A neutral Sr monovacancy in Dion–Jacobson phase CsNb₃O₁₀Sr₂ (calculated in a cell of 32 atoms) was studied in CAM-B3LYP (remark: doubtful: the run may have ended in a false, metastable or unconverged electronic or spin state), where its calculated HOMO-LUMO gap equals 0.000 eV.